r2SCAN predicts that the (210) face of cubic Sr2ZrSnO6 (space group Fm-3m) (half a plane of Sr2O2 termination above ZrSnO4, from the bulk band edges) has a surface EA of -0.05 eV.
BSE on r2SCAN predicts that Bi2GeO5 (space group Cmc21) has an O K-edge XLD of 1.73 Mb and an E_CBM − E_peak for the first O K-edge XANES peak (BSE) of -0.8 eV.
r2SCAN+rVV10 predicts that a HfPdSn(110) (F-43m)/silicon nitride (10-10) (P31c) junction has an ideal work of separation of 2.68 J/m², a shortest film–substrate distance of 2.03 Å and an interface dipole barrier of -1.98 eV.
r2SCAN+rVV10 gives monoclinic Ra2PaAs3 (space group C2/m) a nearest-neighbour Pa–As distance of 2.90 Å and a nearest-neighbour Ra–As distance of 3.23 Å.
HSE06 gives cubic V2MoCr (space group Fm-3m) a frequency of the lowest Γ-point optical mode (negative values denote imaginary frequencies) of 249.4 1/cm.
r2SCAN gives Mg4PdAg (space group P4/mmm) a mean atoms-in-molecules (AIM) basin volume for Mg of 7.8 Å3, a mean atoms-in-molecules (AIM) basin volume for Pd of 40.3 Å3 and a mean atoms-in-molecules (AIM) basin volume for Ag of 38.9 Å3.
r2SCAN+SOC gives Ba3BiFe2O8 (space group P-3m1) a magnetocrystalline anisotropy K of -0.12 MJ/m³ and a magnetocrystalline anisotropy energy of -0.086 meV per magnetic atom.
HSE06 gives cubic francium astatide (FrAt) (space group Pm-3m) a calculated electronic band gap of 3.50 eV.
r2SCAN+U predicts that triclinic SrMgV(PO4)2 (space group P-1) (T = 300 K) has a phonon frequency at which cumulative κ_lat reaches 50% of the total of 60 1/cm and a phonon frequency at which cumulative κ_lat reaches 90% of the total of 180 1/cm.
HSE06 gives monoclinic CsScTeSe (space group P2_1/m) a calculated electronic band gap of 1.64 eV.
r2SCAN predicts that monoclinic TlScF4 (space group C2/c) has a hull distance of 0.0 meV atom⁻¹, a cohesive energy of the solid of 5.11 eV atom⁻¹, a density of 5.50 g/cm³ and a formation enthalpy with spin-orbit coupling of -3.473 eV atom⁻¹.
r2SCAN gives tetragonal Cr2MnPt9 (space group P4/mmm) a D(EF) with spin-orbit interaction of 0.98 per eV per atom and a SOC-corrected cohesive energy of 5.09 eV atom⁻¹.
GW (G0W0 from HSE06) predicts that monoclinic Li3SbSe3S (space group Cm) has a calculated smallest valence-to-conduction band gap at the same k-point of 3.579 eV.
r2SCAN+rVV10 predicts that alumotantite (aluminum tantalate) has a net magnetization of 0.00 μB/atom.
r2SCAN predicts that tetragonal V8Ru4Pd3 (space group I4/mmm) has a density of 9.02 g/cm³, a cohesive energy of the solid of 5.26 eV atom⁻¹ and a density of states at the Fermi energy of 0.729 per eV per atom.
HSE06+D3 predicts that triclinic W7S30 (space group P1) has a volume per atom of 21.4 Å³/atom.
HSE06 gives Mg replacing Sc in cubic Sc2GeSe4 (space group Fd-3m) a charge-state transition level (0/-) referenced to the VBM of 0.01 eV and a charge-state transition level (0/-) under the CBM of 1.23 eV.
r2SCAN gives La11Au4Al9 (space group Cmmm) a PDOS(EF) of lanthanum 5d orbitals per eV per atom of La of 0.70, a PDOS(EF) of lanthanum 4f orbitals per eV per atom of La of 0.093, a PDOS(EF) of gold 5d orbitals per eV per atom of Au of 0.066 and a PDOS(EF) of aluminum 3p orbitals per eV per atom of Al of 0.33.
r2SCAN predicts that LiBa2IO6 (space group Fm-3m) has a hull distance of 0.0 meV atom⁻¹, a cohesive energy of the solid of 4.42 eV atom⁻¹, a density of 6.08 g/cm³ and a formation enthalpy with spin-orbit coupling of -2.011 eV atom⁻¹.
r2SCAN predicts that Ti4MoSe4 (space group I4/m) has an abs. cross section per particle volume (small sphere in water, 400–700 nm) of 18 μm²/μm³ and an abs. cross section per particle volume (small sphere in water, 700–1350 nm) of 5.6 μm²/μm³.
r2SCAN predicts that Sc4BiP3 (space group P63/mmc) has a Drude plasma energy ħΩ_p of 2.93 eV, a Fermi-surface rms average of vF of 4.98 ×10⁵ m/s, a figure of merit ρ0λ of 30.3 ×10⁻¹⁶ Ω m², a smallest intraband plasma frequency of 1.00 eV, a maximum plasma energy ħω_p of 3.52 eV and a ρ × λ (best axis) of 21.2 ×10⁻¹⁶ Ω m².
r2SCAN predicts that hexagonal BaNi3Cu2 (space group P6/mmm) has a L* value of 79, a CIE 1976 a* coordinate of 1, a b* coordinate in CIELAB colour space of 4 and a chroma C* of 4.
HSE06 predicts that AgNbO3 (space group Pm-3m) has a calculated electronic band gap of 2.71 eV. In experiments on AgNbO3 (phase not stated), the band gap is 2.9 eV.
r2SCAN predicts that monoclinic Rh4Sn3Sb (space group Pm) has a resistivity × MFP, worst axis of 33.5 ×10⁻¹⁶ Ω m².
r2SCAN predicts that the (331) face of cubic Zr4Pt2N (space group Fd-3m) has a specific surface energy of 2.16 J/m².
HSE06 gives rhombohedral MnIr3O8 (space group R-3m) (+1% uniaxial deformation along [11-20]) (remark: doubtful: the cells may be in different spin or electronic states, so their differences needn't come from the stated change) a net magnetization of 0.21 μB/atom.
r2SCAN gives the (001) surface of YAlGe (space group Cmcm) (ending in half a plane of Al over YGe) a work function Φ of 4.00 eV.
r2SCAN+rVV10 gives a palladium diarsenide (110) (Pa-3)/calcium oxide (100) (Fm-3m) junction a shortest film–substrate distance of 1.90 Å and an interface dipole barrier of 2.14 eV.
r2SCAN predicts that cubic W6AlGe (space group Pm-3) has a Vzz at the W nucleus of 9.14 ×10²¹ V/m², a (Vxx − Vyy)/Vzz at the W site of 0.21, a Vzz at the Al nucleus of 0.00 ×10²¹ V/m² and a Vzz at the Ge nucleus of 0.00 ×10²¹ V/m².
r2SCAN+rVV10 predicts that monoclinic Tl2(C2H2O4)(C2O4) (space group P2_1/c) has a shear modulus of elasticity of 13.2 GPa, a Young's modulus of 34.4 GPa, a Poisson's ratio (μ) of 0.30, a density of 4.96 g/cm³, a bulk modulus −V(∂P/∂V) of 27.7 GPa and a universal anisotropy factor AU of 1.3.
PET-OMat-S (machine-learned potential) predicts that a neutral missing N atom (next to 2 Cr and 4 Ti) in monoclinic Ti4CrCN4 (space group C2/m) (30-atom simulation cell, with respect to the elemental phases) (remark: not the ground state) has a ΔEf of 2.05 eV.
r2SCAN predicts that triclinic Rb2U3O8(TeO3)2 (space group P-1) has a mean Bader effective charge QB of Rb of 0.90 e, a mean Bader effective charge QB of U of 3.05 e, a mean Bader effective charge QB of Te of 2.39 e and a mean Bader effective charge QB of O of -1.12 e.